Computed values

* SiCH4Br (Pbca): HSEsol volume of the unit cell (56 atoms) 828.8 Å³
* Na2HfTeO6 (R-3): MACE-MPA-0 (machine-learned potential) volume of the unit cell (hexagonal axes) 367.7 Å³, number of formula units Z 3